Calculated properties

optB88-vdW run on Rb6H4ClF in C2/m, on the lattice of K6H4ClF finished: theoretical minimum vertical band gap = 3.460 eV